r²SCAN+rVV10 gives CaMgTe2O8 [P2/c] a volume of the unit cell (Z = 2) of 299.0 Å³. r2SCAN meta-GGA gives CoRh3Pt2 [C2/m, #12] a volume of the conventional unit cell of 168.0 Å³ and a number of formula units Z of 2. DFT (PBEsol) predicts that MgHg3Se4 [P-43m, #215] has a unit cell volume of 226.3 Å³ and a number of formula units Z of 1. PET-MAD-S 1.6 (machine-learned potential) predicts that Li2RaSiSe4 [I-42m, #121] has a unit cell volume (Z = 2) of 427.5 Å³. r2SCAN meta-GGA predicts that HfV5 [Cmmm] has a cell volume V of 176.9 Å³ and a number of formula units Z of 2. PBE+U predicts that Ru2MnO6 [R-3m] has a unit cell volume (hexagonal axes, 81 atoms) of 869.1 Å³. r²SCAN+rVV10 gives Rb2LiAlF6 [R-3m, #166] a volume of the unit cell (hexagonal axes) of 790.8 Å³, a number of formula units Z of 6 and a volume per atom of 13.18 Å³. DFT (PBEsol) gives BaCaHf2O6 [Pmm2, #25] a unit cell volume of 139.4 Å³, a number of formula units Z of 1 and a volume per atom of 13.94 Å³. DFT (PBEsol) predicts that LaB6 [Pm-3m, #221] has a unit cell volume (Z = 1) of 70.49 Å³. PET-OMat-S (machine-learned potential) predicts that Ag3PS3 [R3c, #161] has a volume of the unit cell (hexagonal axes) of 929.4 Å³ and a number of atoms in the cell of 42. DFT (PBEsol) predicts that Sn2SeSO10 [C2, #5] has a volume of the conventional unit cell (Z = 2) of 387.5 Å³. HSE06 hybrid DFT predicts that HgZnSe2 [Pna21, #33] has a conventional cell volume of 417.1 Å³ and a number of formula units Z of 4. r2SCAN meta-GGA predicts that Ti9Ta4Al11 [Cmmm, #65] has a volume of the conventional unit cell of 789.1 Å³ and a number of formula units Z of 2. r2SCAN meta-GGA predicts that Hf3CrNi12 [P4/mmm, #123] has a unit cell volume (Z = 1) of 195.4 Å³. DFT (PBEsol) predicts that Mg2Y2Ag3Au [I4mm] has a volume of the unit cell of 325.4 Å³ and a number of formula units Z of 2. DFT (PBEsol) gives V2NiPt2Pd [Pmm2, #25] a unit cell volume of 80.13 Å³, a number of formula units Z of 1 and a volume per atom of 13.35 Å³. EAM (force field) predicts that TaW2Mo2 [I4/mmm, #139] has a volume of the conventional unit cell (10 atoms) of 161.6 Å³. r²SCAN+U predicts that Tl3FeCl5 [I4/mcm, #140] has a cell volume of 1032 Å³ and a number of formula units Z of 4. DFT (PBEsol) gives YNiCu [Pmma] a unit-cell volume (6 atoms) of 103.3 Å³. r2SCAN meta-GGA predicts that ZrV2H4 [I41/a, #88] has a unit cell volume of 232.1 Å³ and a number of formula units Z of 4. r2SCAN meta-GGA gives La6AgIn [I4/mmm, #139] a unit cell volume of 522.7 Å³, a number of atoms in the cell of 16 and a volume per atom of 32.67 Å³. HISS+SOC gives Ti4NiAg [Cmmm, #65] a unit cell volume of 188.2 Å³ and a number of formula units Z of 2. rev-vdW-DF2 predicts that ScGe2BiTe5 [P3m1] has a conventional cell volume (9 atoms) of 267.4 Å³. r²SCAN+rVV10 predicts that TlPrTe2 [R-3m, #166] has a cell volume (hexagonal axes, 12 atoms) of 438.4 Å³ and a volume per atom of 36.53 Å³. r2SCAN meta-GGA predicts that Sn4SSe3 [R-3m, #166] has a conventional cell volume (hexagonal axes, 24 atoms) of 636.8 Å³ and a volume per atom of 26.53 Å³. r2SCAN meta-GGA gives LiTlGeCl4 [Cc, #9] a cell volume of 752.9 Å³, a number of atoms in the cell of 28 and a volume per atom of 26.89 Å³. DFT (PBE) predicts that CsCl-type YAu has a unit cell volume of 46.84 Å³, a number of formula units Z of 1 and a volume per atom of 23.42 Å³. DFT-LDA gives Nb6PdAu [Pm-3, #200] a unit cell volume (Z = 1) of 134.1 Å³ and a volume per atom of 16.76 Å³. r2SCAN meta-GGA gives Zr2MnGa2 [P4/mbm, #127] a volume of the unit cell (Z = 2) of 184.2 Å³. r²SCAN0 gives La4FeSb2Se10 [Pbcm, #57] a unit-cell volume (68 atoms) of 1749 Å³ and a volume per atom of 25.72 Å³. vdW-DF3-opt1 gives AuAs3O8 [C2/m, #12] a cell volume of 342.1 Å³ and a number of formula units Z of 2. r²SCAN+rVV10 gives KCaI3 [Cmcm, #63] a unit cell volume (20 atoms) of 786.6 Å³.